| Formula | Symmetry | Functional | Result |
|---|---|---|---|
| LiV7(NH3)Se14 | P1 | r²SCAN+rVV10 | exfoliation energy (E_exf) 10.0 meV/Å^2 |
| ZrHTeI | R3m | r²SCAN+rVV10 | exfoliation energy (E_exf) 21.5 meV/Å^2; energy of exfoliation 66 meV per atom; ΔV_vac across the monolayer 1.24 eV; layer thickness between outermost atomic planes 4.03 Å |
| sodium zirconium nitride Na2ZrN2 | P-3m1 | vdW-DF3-opt2 | exfoliation energy (E_exf) 21.41 meV/Å^2 |
| Te2SO7 | Pmn21 | r²SCAN+D3 | exfoliation energy (E_exf) 45.0 meV/Å^2 |
| nickel iron telluride NiFeTe | P-3m1 | r²SCAN+rVV10 | exfoliation energy (E_exf) 27.7 meV/Å^2; energy of exfoliation 64 meV per atom; monolayer density of states at the Fermi level 0.55 per eV per atom; work function of the layer 4.18 eV; net magnetic moment of the monolayer 3.18 μB per formula unit |
| BaSn2As2 | R-3m | r²SCAN+rVV10 | exfoliation energy (E_exf) 41.1 meV/Å^2; energy of exfoliation 131 meV per atom; ionisation energy of the monolayer 4.63 eV |
| Te | P6_3mc | r²SCAN+rVV10 | exfoliation energy (E_exf) 21.7 meV/Å^2; energy of exfoliation 111 meV per atom; ionisation energy of the monolayer 5.23 eV |
| CaGeBr4 | C2 | r²SCAN+rVV10 | exfoliation energy (E_exf) 11.0 meV/Å^2; energy of exfoliation 54 meV per atom; ionisation energy of the monolayer 6.79 eV; χ (monolayer) 3.48 eV |
| iron tantalum telluride Fe2TaTe3 | P2_1/m | r²SCAN+rVV10 | exfoliation energy (E_exf) 21.9 meV/Å^2; energy of exfoliation 73 meV per atom; monolayer density of states at the Fermi level 0.19 per eV per atom; single-layer band overlap 0.66 eV; work function of the layer 4.49 eV |
| NaW2O2Br6 | Imm2 | r²SCAN+U+rVV10 | exfoliation energy (E_exf) 14.2 meV/Å^2; energy of exfoliation 54 meV per atom; interlayer binding energy for an energetically more favourable stacking 14.8 meV/Å^2; monolayer density of states at the Fermi level 0.10 per eV per atom; work function of the layer 5.64 eV |
| lithium tin bromide LiSnBr3 | Cmc2_1 | r²SCAN+rVV10 | exfoliation energy (E_exf) 12.4 meV/Å^2; energy of exfoliation 71 meV per atom; interlayer binding energy for an energetically more favourable stacking 14.0 meV/Å^2 |
| SiSb | C2/m | r²SCAN+rVV10 | exfoliation energy (E_exf) 16.7 meV/Å^2; energy of exfoliation 64 meV per atom; ionisation energy of the monolayer 5.35 eV |